First-principles data

PBEsol, quasi-harmonic to first order run on RbMgRu4SiAs3 in I4/mmm finished: mean linear thermal expansion at 300 K by PBEsol = 11.7 10⁻⁶/K, mean Grüneisen parameter at 300 K by PBEsol = 1.00, thermal expansion along a at 300 K by PBEsol = 6.2 10⁻⁶/K, thermal expansion along b at 300 K by PBEsol = 6.2 10⁻⁶/K, thermal expansion along c at 300 K by PBEsol = 22.7 10⁻⁶/K
DFT-r2SCAN run on L12 Pt3Cu finished: electron-phonon coupling constant λ = 0.342, electrons' mean free path at 300 K = 10.53 nm